First-principles data

| formula | space group | method | remark | result |
|---|---|---|---|---|
| SnSiO3 | R-3 | DFT-PBEsol | - | unit cell volume (hexagonal axes) 404.1 Å³; number of atoms in the cell 30 |
| Ca3Ag2 | #71 | DFT (r2SCAN) | - | cell volume 291.7 Å³; number of atoms in the cell 10 |
| EuRhSn2 | #63 | DFT (r2SCAN) | - | cell volume V 371.7 Å³; number of formula units Z 4 |
| TaNiPtZn | #22 | SevenNet-l3i5 (machine-learned potential) | doubtful: it relaxed to a cell whose proportions differ from the given one's by over 8% | unit cell volume 232.3 Å³; number of formula units Z 4; volume per atom 14.52 Å³ |
| CdZn2O3 | P3m1 | BEEF-vdW | - | unit-cell volume 168.6 Å³; number of formula units Z 2; volume per atom 14.05 Å³ |
| orthorhombic calcium chloride | #58 | optB88-vdW | - | conventional cell volume 166.5 Å³; number of atoms in the cell 6 |
| CoAsS | Pmn21 | r2SCAN+rVV10 | - | cell volume (6 atoms) 87.30 Å³ |
| zinc-blende SiGe | F-43m | GFN1-xTB (tight binding) | - | conventional cell volume 185.2 Å³; number of atoms in the cell 8 |
| SrCu2SiP3 | #131 | DFT (r2SCAN) | - | cell volume 264.2 Å³; number of formula units Z 2 |
| Sn2SSe | #12 | MACE-MPA-0 (machine-learned potential) | - | volume of the unit cell (16 atoms) 423.1 Å³ |
| Pd2AuCoSn4 | #164 | DFT (r2SCAN) | - | volume of the unit cell (8 atoms) 158.7 Å³ |
| Ta6CrOsRu4 | Immm | DFT (r2SCAN) | - | volume of the conventional unit cell 373.0 Å³; number of atoms in the cell 24 |
| rock salt zirconium nitride | #225 | rVV10 | - | unit cell volume (Z = 4) 99.03 Å³; volume per atom 12.38 Å³ |
| FeRu5Si4 | #123 | r2SCAN+rVV10 | not the ground state | unit-cell volume 124.4 Å³; number of formula units Z 1; volume per atom 12.44 Å³ |
| Pt7Ag | Fm-3m | GFN1-xTB (tight binding) | - | unit-cell volume 552.9 Å³; number of formula units Z 4; volume per atom 17.28 Å³ |
| Ga6P2BiSb3 | #156 | DFT (LDA) | - | cell volume 305.1 Å³; number of formula units Z 1 |
| GaAl3B2N6 | #156 | PET-MAD-S 1.6 (machine-learned potential) | - | unit cell volume (12 atoms) 108.9 Å³ |
| TaRuSi | #11 | MACE-MPA-0 (machine-learned potential) | - | unit cell volume (18 atoms) 266.9 Å³ |
| ZrPbO4 | #119 | MS1 | - | unit-cell volume 185.7 Å³; number of atoms in the cell 12; volume per atom 15.47 Å³ |
| TaNi2Au | #69 | EAM (force field) | - | volume of the conventional unit cell 223.4 Å³; number of atoms in the cell 16; volume per atom 13.96 Å³ |
| Hf2Fe3Ge | P63/mmc | DFT-PBE | - | cell volume (12 atoms) 174.1 Å³ |
| FePd3Cu | #12 | PET-OMat-S (machine-learned potential) | - | unit cell volume 272.8 Å³; number of formula units Z 4 |
| SrAg2 | #74 | DFT-PBE | - | conventional cell volume 315.8 Å³; number of atoms in the cell 12 |
| Zr3SSe5 | P3m1 | rVV10 | - | volume of the unit cell (9 atoms) 229.9 Å³ |
| Ti5Al2C3 | #166 | DFT (r2SCAN) | - | unit cell volume (hexagonal axes, Z = 3) 394.9 Å³; volume per atom 13.16 Å³ |
| Lu2N | P63mc | DFT (r2SCAN) | - | cell volume V (Z = 2) 112.9 Å³ |
| Ni4Re | #87 | PET-OMat-S (machine-learned potential) | - | conventional cell volume (10 atoms) 114.8 Å³ |
| Pb3Hg2ZnTe6 | P3m1 | DFT-PBEsol | - | cell volume 455.9 Å³; number of formula units Z 1; volume per atom 37.99 Å³ |
| MgZnSi2O6 | #15 | rigid-ion Morse (force field) | - | conventional cell volume (40 atoms) 444.2 Å³; volume per atom 11.11 Å³ |
| Zr5NbN6 | #164 | MACE-MPA-0 (machine-learned potential) | - | volume of the conventional unit cell 144.2 Å³; number of atoms in the cell 12 |
| Li4CuSi | #123 | PET-OMat-S (machine-learned potential) | - | unit cell volume (Z = 1) 111.3 Å³ |
| Bi4Cu8O4S7 | #119 | r2SCAN+rVV10 | - | cell volume (Z = 2) 729.1 Å³; volume per atom 15.85 Å³ |